Calculated properties

At the r²SCAN+rVV10 level, Fm-3m CaSe(100) on Amm2 La4O4Se3(100) shows a work of separation of 0.720 J/m^2, a shortest interfacial contact distance of 2.37 Å and a potential step due to the interface dipole of 0.431 eV.
According to r²SCAN+rVV10, P212121 As2O5(100) on F-43m ZnS(100) has a work of separation of 1.30 J/m^2, a shortest interfacial contact distance of 1.91 Å and a potential step due to the interface dipole of 1.37 eV.
At the r²SCAN+rVV10 level, Pt(111) on a LaPO4(010) substrate (remark: this method failed a lab check: a work of adhesion's change between two substrates) shows a work of separation of 0.69 J/m^2, an interfacial work of adhesion (bounded above by 2γ of the metal) of 0.69 J/m^2 and an equilibrium contact angle of 132 deg.
According to r²SCAN+rVV10, Ni(111) on a ZnTiO3(10−14) substrate (remark: this method failed a lab check: a work of adhesion's change between two substrates) has a work of separation of 1.56 J/m^2, an interfacial work of adhesion (bounded above by 2γ of the metal) of 1.56 J/m^2 and an equilibrium contact angle of 112 deg.
According to r²SCAN+rVV10, a film of tetragonal SrHCl(001) on TiO2(100) (P4_2/mnm) has a work of separation of 0.178 J/m^2, a shortest interfacial contact distance of 2.85 Å and a potential step due to the interface dipole of 0.106 eV.
According to r²SCAN+rVV10, a film of cubic GaP(110) on half-Heusler TaRuSb(110) has a work of separation of 1.86 J/m^2, a shortest interfacial contact distance of 2.40 Å and a potential step due to the interface dipole of 0.67 eV.
According to r²SCAN+rVV10, a film of cubic ScPt(111) on cubic ThO2(111) (remark: this method failed a lab check: work of separation) has a work of separation of 1.42 J/m^2.
At the r²SCAN+rVV10 level, a film of rhombohedral GeTe(11-20) on orthorhombic Cs2P3(100) shows a work of separation of 0.324 J/m^2, a shortest interfacial contact distance of 2.52 Å and a potential step due to the interface dipole of 1.92 eV.
At the r²SCAN+rVV10 level, a film of face-centered cubic Al(111) on trigonal ZrS2(0001) (remark: this method failed a lab check: work of separation) shows a work of separation of 0.594 J/m^2.
At the r²SCAN+rVV10 level, a film of face-centered cubic Pt(100) on cubic ZnSe2(100) (remark: this method failed a lab check: work of separation) shows a work of separation of 2.43 J/m^2.
According to r²SCAN+rVV10, I4/m Ti5Se4(110) on Fm-3m TiN(100) has a work of separation of 1.05 J/m^2, a shortest interfacial contact distance of 2.15 Å and a work function of Ti5Se4 minus that of TiN of 0.677 eV.
At the r²SCAN+rVV10 level, a film of 3C-Ag(110) on chalcopyrite MgGeAs2(110) (remark: this method failed a lab check: work of separation) shows a work of separation of 1.29 J/m^2.